DFT results

Formula & Symmetry & Case & Theory & Remark & Result \\
\hline
cubic Au2 Mn1 Sn1 & No. 225 & - & OFR2 & - & D(E) averaged from about 0.2 eV below to about 0.2 eV above E$_{F}$ 0.284 states/eV per atom; average Fermi velocity 8.788 10⁵ m/s; spin polarisation of the electronic states near the Fermi level -38.09 %; highest spin magnetic moment among all atomic sites 4.039 μ_B \\
YCo2SiP & I4mm & - & WC & - & D(E) averaged from about 0.2 eV below to about 0.2 eV above E$_{F}$ 0.575 states/eV per atom; spin polarisation of the electronic states near the Fermi level 26.09 %; highest spin magnetic moment among all atomic sites 0.512 μ_B \\
monoclinic Al6 Ta1 & No. 12 & - & GGA-PBEsol & - & D(E) averaged from about 0.2 eV below to about 0.2 eV above E$_{F}$ 0.475 states/eV per atom; VRH shear modulus G 43.47 GPa; Hill-averaged Young's modulus 114.2 GPa; Poisson's ratio (Voigt–Reuss–Hill average) 0.314; longitudinal wave speed c$_{L}$ in a polycrystal 5.674 km/s; shear sound speed (polycrystalline) 2.956 km/s \\
V6PtCd & Pm-3 & on the lattice of V6PtIn & GGA-PBEsol & doubtful: the average over energy may be far from the value at the Fermi level itself, and can even change the other way & D(E) averaged from about 0.2 eV below to about 0.2 eV above E$_{F}$ 1.408 states/eV per atom \\
MnPt2PdCo2 & P4mm & - & HSEsol & - & D(E) averaged from about 0.2 eV below to about 0.2 eV above E$_{F}$ 0.341 states/eV per atom; spin polarisation of the electronic states near the Fermi level -35.55 %; highest spin magnetic moment among all atomic sites 3.846 μ_B \\
tetragonal Ca1 Hf2 Ir2 & No. 139 & (100) surface, 8.8 Å film & vdW-DF-cx & - & D(E) averaged from about 0.2 eV below to about 0.2 eV above E$_{F}$ 0.794 states/eV per atom \\
cubic Mo1 Nb1 Pd1 Zr1 & No. 216 & - & r²SCAN & - & D(E) averaged from about 0.2 eV below to about 0.2 eV above E$_{F}$ 0.790 states/eV per atom; average Fermi velocity 3.762 10⁵ m/s; orientationally averaged unscreened plasma frequency 4.420 eV; direction-averaged ρλ 10.37 10⁻¹⁶ Ω m² \\
Ca4Pd3Zn & Pmm2 & on the lattice of Ca4Cu3Zn & r²SCAN & - & D(E) averaged from about 0.2 eV below to about 0.2 eV above E$_{F}$ 0.441 states/eV per atom \\
Al1 Pd1 Zr2 & - & (110)-oriented film, about 11 Å thick, with Ga for the outermost Al & HISS & - & D(E) averaged from about 0.2 eV below to about 0.2 eV above E$_{F}$ 0.468 states/eV per atom \\
Y4NO3 & Pm-3m & - & HSE12s+SOC & - & D(E) averaged from about 0.2 eV below to about 0.2 eV above E$_{F}$ 0.233 states/eV per atom \\
rhombohedral As1 Lu1 Sc1 Te1 & No. 160 & - & AM05 & - & D(E) averaged from about 0.2 eV below to about 0.2 eV above E$_{F}$ 0.479 states/eV per atom; average Fermi velocity 3.970 10⁵ m/s \\
monoclinic S1 Sn1 Te1 & No. 12 & +1.6% biaxial strain in the (100) plane, other dimensions held & HSE & - & D(E) averaged from about 0.2 eV below to about 0.2 eV above E$_{F}$ 0.097 states/eV per atom \\